Computed values

With DFT-r2SCAN, we obtain for InAg₂SrF₈ (space group #2) an elastic constant (C24) of 6.8 GPa, an elastic constant (C25) of 1.1 GPa, an elastic constant (C26) of -6.2 GPa, an elastic constant (C34) of 12.5 GPa, an elastic constant (C35) of -3.5 GPa and an elastic constant (C36) of -6.4 GPa.

With DFT-r2SCAN, we obtain for Ru₄Ti₃Sc (space group #47) an elastic constant (C44) of 145 GPa, an elastic constant (C55) of 82.4 GPa and an elastic constant (C66) of 82.4 GPa.

Calculations on CeTl₂F₆ (space group #71) with DFT-r2SCAN yield an elastic constant (C11) of 82.6 GPa, an elastic constant (C12) of 34.3 GPa, an elastic constant (C13) of 24.9 GPa, an elastic constant (C22) of 58.1 GPa, an elastic constant (C23) of 42.4 GPa and an elastic constant (C33) of 52.0 GPa.

Calculations on V₃Ba₂F₁₀ (space group #12) with r2SCAN+U yield an elastic constant (C46) of 2.2 GPa.

Calculations on Y2MgS4 (space group Pnma) with DFT-r2SCAN yield an elastic constant (C44) of 25.1 GPa, an elastic constant (C55) of 28.4 GPa and an elastic constant (C66) of 28.3 GPa.

With DFT-r2SCAN, we obtain for AuNi₂Y₂ (space group #65) an elastic constant (C44) of 25.0 GPa, an elastic constant (C55) of 47.0 GPa and an elastic constant (C66) of 23.2 GPa.

With DFT-r2SCAN, we obtain for α-zirconium monosilicide (space group #62) an elastic constant (C11) of 243 GPa, an elastic constant (C12) of 110 GPa, an elastic constant (C13) of 79.5 GPa, an elastic constant (C22) of 257 GPa, an elastic constant (C23) of 75.2 GPa and an elastic constant (C33) of 312 GPa.

With DFT-r2SCAN, we obtain for Ag6ZnSn (space group Amm2) an elastic constant (C11) of 112 GPa, an elastic constant (C12) of 83.2 GPa, an elastic constant (C13) of 85.2 GPa, an elastic constant (C22) of 104 GPa, an elastic constant (C23) of 94.2 GPa and an elastic constant (C33) of 106 GPa.

Calculations on ordered LaIn₀.₅Al₁.₅ (space group #69) with DFT-r2SCAN yield an elastic constant (C11) of 79.3 GPa, an elastic constant (C12) of 32.9 GPa, an elastic constant (C13) of 32.9 GPa, an elastic constant (C22) of 146 GPa, an elastic constant (C23) of 40.1 GPa and an elastic constant (C33) of 146 GPa.

With DFT-r2SCAN, we obtain for Pd4Pt2Bi (space group C2/m) an elastic constant (C11) of 261 GPa, an elastic constant (C12) of 160 GPa, an elastic constant (C13) of 141 GPa, an elastic constant (C22) of 206 GPa, an elastic constant (C23) of 166 GPa and an elastic constant (C33) of 197 GPa.

With r2SCAN+rVV10, we obtain for CuSbS3 (space group R-3) an elastic constant (C11) of 157 GPa, an elastic constant (C12) of 52.3 GPa, an elastic constant (C13) of 13.9 GPa, an elastic constant (C33) of 37.8 GPa, an elastic constant (C44) of 7.2 GPa and an elastic constant (C14) of -0.1 GPa.

With DFT-r2SCAN, we obtain for Ag₅Mg₂ (space group #15) an elastic constant (C46) of -8.2 GPa.

With DFT-r2SCAN, we obtain for Ag6ClF5 (space group C2/m) (remark: elastically unstable) an elastic constant (C44) of 5.1 GPa, an elastic constant (C55) of 12.8 GPa, an elastic constant (C66) of 5.9 GPa, an elastic constant (C15) of -13.3 GPa, an elastic constant (C25) of 1.4 GPa and an elastic constant (C35) of -2.1 GPa.

Calculations on Zr₃P (space group #86) with DFT-r2SCAN yield an elastic constant (C11) of 222 GPa, an elastic constant (C12) of 84.0 GPa, an elastic constant (C13) of 79.4 GPa, an elastic constant (C33) of 227 GPa, an elastic constant (C44) of 64.0 GPa and an elastic constant (C66) of 74.0 GPa.

With DFT-r2SCAN, we obtain for Sr2Rh3Ir2B4 (space group Fmmm) an elastic constant (C44) of 83.9 GPa, an elastic constant (C55) of 86.7 GPa and an elastic constant (C66) of 81.0 GPa.

Calculations on aluminum diboride (space group #191) with DFT-r2SCAN yield an elastic constant (C11) of 590 GPa, an elastic constant (C12) of 96.3 GPa, an elastic constant (C13) of 5.9 GPa, an elastic constant (C33) of 402 GPa and an elastic constant (C44) of 43.2 GPa.

With DFT-r2SCAN, we obtain for dimolybdenum nitride (space group #25) an elastic constant (C44) of 129 GPa, an elastic constant (C55) of 3.5 GPa and an elastic constant (C66) of 147 GPa.

Calculations on Ga₂PtMg (space group #63) with DFT-r2SCAN yield an elastic constant (C11) of 139 GPa, an elastic constant (C12) of 75.7 GPa, an elastic constant (C13) of 110 GPa, an elastic constant (C22) of 177 GPa, an elastic constant (C23) of 77.3 GPa and an elastic constant (C33) of 118 GPa.

With DFT-r2SCAN, we obtain for Pt₂Y₅O₁₂ (space group #12) an elastic constant (C11) of 294 GPa, an elastic constant (C12) of 97.0 GPa, an elastic constant (C13) of 110 GPa, an elastic constant (C22) of 302 GPa, an elastic constant (C23) of 101 GPa and an elastic constant (C33) of 244 GPa.

Calculations on HfTiIr2 (space group P4/mmm) with DFT-r2SCAN yield an elastic constant (C11) of 320 GPa, an elastic constant (C12) of 191 GPa, an elastic constant (C13) of 174 GPa, an elastic constant (C33) of 364 GPa, an elastic constant (C44) of 74.7 GPa and an elastic constant (C66) of 113 GPa.

With DFT-r2SCAN, we obtain for Ir₂NiY₂ (space group #71) an elastic constant (C11) of 220 GPa, an elastic constant (C12) of 141 GPa, an elastic constant (C13) of 83.7 GPa, an elastic constant (C22) of 248 GPa, an elastic constant (C23) of 91.1 GPa and an elastic constant (C33) of 219 GPa.

Calculations on Hf4NiPt3 (space group Pm) with DFT-r2SCAN yield an elastic constant (C46) of 0.8 GPa.

With DFT-r2SCAN, we obtain for cesium hexafluorotitanate (space group #225) an elastic constant (C11) of 25.4 GPa, an elastic constant (C12) of 13.4 GPa and an elastic constant (C44) of 6.6 GPa.

With DFT-r2SCAN, we obtain for Hg2P2O7·2H2O (space group P-1) an elastic constant (C44) of 22.3 GPa, an elastic constant (C55) of 20.2 GPa, an elastic constant (C66) of 24.5 GPa, an elastic constant (C14) of 5.6 GPa, an elastic constant (C15) of -2.2 GPa and an elastic constant (C16) of 1.2 GPa.

With DFT-r2SCAN, we obtain for Cu₅Pd₆Sc (space group #65) an elastic constant (C11) of 262 GPa, an elastic constant (C12) of 75.7 GPa, an elastic constant (C13) of 153 GPa, an elastic constant (C22) of 263 GPa, an elastic constant (C23) of 155 GPa and an elastic constant (C33) of 181 GPa.

With DFT-r2SCAN, we obtain for Ru₃Sc₅ (space group #123) an elastic constant (C11) of 226 GPa, an elastic constant (C12) of 54.8 GPa, an elastic constant (C13) of 58.3 GPa, an elastic constant (C33) of 110 GPa, an elastic constant (C44) of 42.0 GPa and an elastic constant (C66) of 37.7 GPa.

With DFT-r2SCAN, we obtain for RhYSb (space group #62) an elastic constant (C44) of 53.4 GPa, an elastic constant (C55) of 48.6 GPa and an elastic constant (C66) of 37.6 GPa.

Calculations on Ga₅Pt₂Sr (space group #71) with DFT-r2SCAN yield an elastic constant (C11) of 133 GPa, an elastic constant (C12) of 68.3 GPa, an elastic constant (C13) of 40.5 GPa, an elastic constant (C22) of 140 GPa, an elastic constant (C23) of 62.3 GPa and an elastic constant (C33) of 151 GPa.

Calculations on IrSrO₃ (space group #63) with DFT-r2SCAN yield an elastic constant (C11) of 399 GPa, an elastic constant (C12) of 90.8 GPa, an elastic constant (C13) of 77.5 GPa, an elastic constant (C22) of 226 GPa, an elastic constant (C23) of 136 GPa and an elastic constant (C33) of 348 GPa.

Calculations on Ag₂As₂Se₅ (space group #12) with r2SCAN+rVV10 yield an elastic constant (C11) of 31.0 GPa, an elastic constant (C12) of 21.9 GPa, an elastic constant (C13) of 15.6 GPa, an elastic constant (C22) of 66.3 GPa, an elastic constant (C23) of 25.4 GPa and an elastic constant (C33) of 52.8 GPa.

With r2SCAN+U, we obtain for SnFe₂LaO₆ (space group #1) an elastic constant (C45) of -1.4 GPa, an elastic constant (C46) of -9.8 GPa and an elastic constant (C56) of 4.7 GPa.

Calculations on Sr3Sc2(SeO3)6 (space group R-3c) with DFT-r2SCAN yield an elastic constant (C11) of 96.9 GPa, an elastic constant (C12) of 36.5 GPa, an elastic constant (C13) of 34.9 GPa, an elastic constant (C33) of 49.4 GPa, an elastic constant (C44) of 31.8 GPa and an elastic constant (C14) of 8.6 GPa.